Q: What does r2SCAN+rVV10 give for AlPSe [C2/m] (for T = 600 K)?
A: The median mean free path of heat-carrying phonons is 21 nm, the median speed of heat-carrying phonons is 2.6 km s⁻¹ and the median relaxation time τ of the heat carriers is 7.9 ps.

Q: What does r2SCAN+rVV10 give for Ca4Se3S [P2/c] (at 600 K)?
A: The median mean free path of heat-carrying phonons is 27 nm, the median speed of heat-carrying phonons is 2.7 km s⁻¹ and the median relaxation time τ of the heat carriers is 10 ps.